Crystal	Symmetry	Case	Functional	Result
Mn2TiB4	Immm	-	PBEsol+DMFT at 600 K with a fixed double counting	percentage of magnetic-ion-derived states at the poorer edge of the DMFT gap Eg, reported as 0 if Eg is zero or set by a wide band 0.00 %; mean persistent Mn moment (DMFT) 1.67 μ_B
VZrO4	P2/c	spins alternating (001) planes	GGA-PBEsol	largest atomic spin magnetic moment 0.863 μ_B; ΔE with respect to the FM-initialized state 23.37 meV per V atom